Calculated properties

SrRuO3 [I4/mcm] / DFT (PBE) / volume of the conventional unit cell: 248.5 Å³ / number of formula units Z: 4 / volume per atom: 12.42 Å³
RuLiZn2 [Fm-3m] / HSE06 hybrid DFT / volume of the conventional unit cell: 213.7 Å³ / number of formula units Z: 4 / volume per atom: 13.36 Å³
Pb2SnSiP4 [I-4] / PET-MAD-S 1.6 (machine-learned potential) / volume of the conventional unit cell: 405.5 Å³ / number of formula units Z: 2
Ca2MgNBi [P4/mmm] / DFT-LDA / volume of the conventional unit cell: 101.0 Å³ / number of atoms in the cell: 5
MgFe3C [Pm-3m] / SevenNet-0 (machine-learned potential) / volume of the conventional unit cell (Z = 1): 55.40 Å³ / volume per atom: 11.08 Å³
Na2Cu2WO6 [C2/m] / PET-OMat-S (machine-learned potential) / volume of the conventional unit cell (Z = 2): 283.5 Å³
Cr2GaGe [Pmm2] / r2SCAN meta-GGA / volume of the conventional unit cell (80 atoms): 1319 Å³ / volume per atom: 16.49 Å³
HfSnS4 [Imma] / r2SCAN meta-GGA / volume of the conventional unit cell (Z = 4): 563.4 Å³
YNiSi [P-6m2] / r2SCAN meta-GGA / volume of the conventional unit cell (Z = 1): 54.57 Å³ / volume per atom: 18.19 Å³
Ca3In3Sn2VO14 [P321] / optPBE-vdW / volume of the conventional unit cell (Z = 1): 338.0 Å³
VGaF6 [P-1] / PET-OMat-S (machine-learned potential) / volume of the conventional unit cell: 106.6 Å³ / number of formula units Z: 1 / volume per atom: 13.32 Å³
Sn3SeI2Br2 [P-3m1] / r2SCAN+rVV10 / volume of the conventional unit cell: 275.3 Å³ / number of atoms in the cell: 8
B2AlAs3 [Imm2] / SevenNet-l3i5 (machine-learned potential) / volume of the conventional unit cell: 193.8 Å³ / number of atoms in the cell: 12
Hf3ZrBi2P2 [P3m1] / PET-OMAD-S (machine-learned potential) / volume of the conventional unit cell: 167.0 Å³ / number of atoms in the cell: 8 / volume per atom: 20.87 Å³
wurtzite MgSe [P63mc] / r2SCAN+rVV10 / volume of the conventional unit cell (4 atoms): 104.2 Å³
Fe3GaRh2O9 [R-3c] / r2SCAN+U / volume of the conventional unit cell (hexagonal axes): 963.0 Å³ / number of atoms in the cell: 90